Computed values

We ran r2SCAN+rVV10 on the (100) surface of NaLiTe [P4/nmm] (11.2 Å film) and found that its surface formation energy is 0.5 J m-2. We ran r²SCAN on the (102) surface of Au2MoO6 [P42/mnm] (remark: perhaps lowered by a distortion) and found that its surface formation energy is 0.1 J m-2. We ran r²SCAN on the (0001) facet of O1 Ti3 [P-31c] (top layer half a plane of O, then 3 Ti) and found that its surface formation energy is 2.0 J m-2. We ran HSE on the (100) facet of Cu3 In1 Se4 [I-42m] (slab thickness = 8.4 Å) (remark: doubtful: it includes the strain energy of another functional's geometry) and found that its surface formation energy is 0.6 J m-2.